TASK predicts that 3R-copper scandium oxide has a strong-absorption edge at α = 10 × 10⁴ cm⁻¹ of 3.208 eV, a R at 589 nm of 15.71 %, a real refractive index (589 nm) of 2.313, an imaginary part of the refractive index at 589 nm of 0.000, a real refractive index (193 nm) of 1.979 and an imaginary part of the refractive index at 193 nm of 0.257.

HSE06 predicts that LiTiRhPb (F-43m) has a strong-absorption edge at α = 10 × 10⁴ cm⁻¹ of 1.954 eV, a R at 589 nm of 57.05 %, a real refractive index (589 nm) of 6.597, an imaginary part of the refractive index at 589 nm of 1.932, a real refractive index (193 nm) of 1.511 and an imaginary part of the refractive index at 193 nm of 2.369.